Computed values

calcium scandium nickel phosphide (CaScNi2P2) (space group P-3m1) by DFT (r2SCAN) => shear modulus 58.8 GPa, Young's modulus 151 GPa, Poisson ratio 0.28, density 4.52 g/cm³, hydrostatic bulk modulus 110 GPa, universal anisotropy index 0.29
barium silver silicide (Ba4Ag3Si20) (space group P-43n) by DFT (r2SCAN) => shear modulus 46 GPa, Young's modulus 114 GPa
Ti2Ag intermetallic (space group I4/mmm) by DFT (r2SCAN) => shear modulus 49.3 GPa, Young's modulus 130 GPa, Poisson ratio 0.32, density 6.60 g/cm³, hydrostatic bulk modulus 121 GPa, universal anisotropy index 2.3
HfZrO (space group P21/c) by DFT (r2SCAN) => shear modulus 105 GPa, Young's modulus 263 GPa, Poisson ratio 0.25, density 10.2 g/cm³, hydrostatic bulk modulus 177 GPa, universal anisotropy index 0.03
Sr2Ni(PO4)2 (space group P21/c) by r2SCAN+U => shear modulus 33.9 GPa, Young's modulus 88.7 GPa, Poisson ratio 0.31, density 4.04 g/cm³, hydrostatic bulk modulus 74.5 GPa, universal anisotropy index 0.55
BaMg3Pd intermetallic (space group Pm-3m) by DFT (r2SCAN) => shear modulus 19.8 GPa, Young's modulus 50.8 GPa, Poisson ratio 0.28, density 3.81 g/cm³, hydrostatic bulk modulus 38.8 GPa, universal anisotropy index 0.74
Mg4HgS5 (space group Cmc21) by DFT (r2SCAN) => shear modulus 20 GPa, Young's modulus 53 GPa
CaCuAs (space group P-6m2) by DFT (r2SCAN) => shear modulus 43.6 GPa, Young's modulus 109 GPa, Poisson ratio 0.24, density 4.91 g/cm³, hydrostatic bulk modulus 68.5 GPa, universal anisotropy index 0.63
MgGaN (space group P4/nmm) by DFT (r2SCAN) => shear modulus 77.6 GPa, Young's modulus 190 GPa, Poisson ratio 0.23, density 4.78 g/cm³, hydrostatic bulk modulus 113 GPa, universal anisotropy index 0.83
Y2MnAl3 (space group P63/mmc) by DFT (r2SCAN) => shear modulus 64.2 GPa, Young's modulus 151 GPa, Poisson ratio 0.18, density 4.31 g/cm³, hydrostatic bulk modulus 78.8 GPa, universal anisotropy index 0.00
Sb5Se (space group Imm2) by r2SCAN+rVV10 => shear modulus 18.1 GPa, Young's modulus 47.5 GPa, Poisson ratio 0.31, density 6.56 g/cm³, hydrostatic bulk modulus 41.9 GPa, universal anisotropy index 4.9
CuAl2(P2O7)2 (space group P21/c) by DFT (r2SCAN) => shear modulus 63.5 GPa, Young's modulus 150 GPa, Poisson ratio 0.18, density 3.10 g/cm³, hydrostatic bulk modulus 77.1 GPa, universal anisotropy index 0.28
hafnium tin oxide (Hf2SnO6) (space group Pbcn) by DFT (r2SCAN) => shear modulus 86 GPa, Young's modulus 226 GPa
Ca8La8Fe8Sn7AsO48 (space group P1) by r2SCAN+U => shear modulus 72 GPa, Young's modulus 189 GPa
SrAs2O6 (space group P-31m) by DFT (r2SCAN) => shear modulus 66 GPa, Young's modulus 168 GPa
Ce2H2BrCl3 (space group P3m1) by r2SCAN+rVV10 => shear modulus 17.5 GPa, Young's modulus 43.2 GPa, Poisson ratio 0.24, density 4.31 g/cm³, hydrostatic bulk modulus 21.4 GPa, universal anisotropy index 4.2
osmium boride (OsB4) (space group P42/nmc) by DFT (r2SCAN) => shear modulus 248 GPa, Young's modulus 599 GPa
palladium thallium arsenide (Pd5TlAs) (space group P4/mmm) by r2SCAN+rVV10 => shear modulus 49 GPa, Young's modulus 132 GPa
Mg5PtAg4 intermetallic (space group P4/mmm) by DFT (r2SCAN) => shear modulus 29.8 GPa, Young's modulus 79.4 GPa, Poisson ratio 0.33, density 7.09 g/cm³, hydrostatic bulk modulus 77.9 GPa, universal anisotropy index 4.3
CdSbP (space group C2) by r2SCAN+rVV10 => shear modulus 22 GPa, Young's modulus 55 GPa
VW6Cr intermetallic (space group Cmmm) by DFT (r2SCAN) => shear modulus 143 GPa, Young's modulus 370 GPa, Poisson ratio 0.29, density 16.6 g/cm³, hydrostatic bulk modulus 298 GPa, universal anisotropy index 0.07
Mg2Hg2Te3I2 (space group I-4m2) by r2SCAN+rVV10 => shear modulus 9 GPa, Young's modulus 25 GPa
Hg4Te3S (space group R3m) by r2SCAN+rVV10 => shear modulus 12.2 GPa, Young's modulus 33.7 GPa, Poisson ratio 0.38, density 7.81 g/cm³, hydrostatic bulk modulus 45.7 GPa, universal anisotropy index 1.9
MgAlON (space group Pca21) by DFT (r2SCAN) => shear modulus 84 GPa, Young's modulus 214 GPa
Cs2MgSnTe4 (space group I-42m) by r2SCAN+rVV10 => shear modulus 11 GPa, Young's modulus 28 GPa
LiSr4Si4N8F (space group P4nc) by DFT (r2SCAN) => shear modulus 89 GPa, Young's modulus 217 GPa
VB2O4 (space group C2/c) by r2SCAN+U => shear modulus 132 GPa, Young's modulus 325 GPa
YGeNbO6 (space group P21/c) by DFT (r2SCAN) => shear modulus 72 GPa, Young's modulus 186 GPa
TiW5Cr6 intermetallic (space group Immm) by DFT (r2SCAN) => shear modulus 119 GPa, Young's modulus 311 GPa, Poisson ratio 0.30, density 13 g/cm³, hydrostatic bulk modulus 263 GPa, universal anisotropy index 0.39
Bi2W2O9 (space group Pbcn) by DFT (r2SCAN) => shear modulus 52.3 GPa, Young's modulus 125 GPa, Poisson ratio 0.20, density 8.73 g/cm³, hydrostatic bulk modulus 67.7 GPa, universal anisotropy index 0.20
In2SnTeO8 (space group Cmmm) by DFT (r2SCAN) => shear modulus 80.0 GPa, Young's modulus 209 GPa, Poisson ratio 0.31, density 6.75 g/cm³, hydrostatic bulk modulus 172 GPa, universal anisotropy index 2.0
C6H11O5N (space group P1) by r2SCAN+rVV10 => shear modulus 10.8 GPa, Young's modulus 28.3 GPa, Poisson ratio 0.30, density 1.63 g/cm³, hydrostatic bulk modulus 22.6 GPa, universal anisotropy index 0.94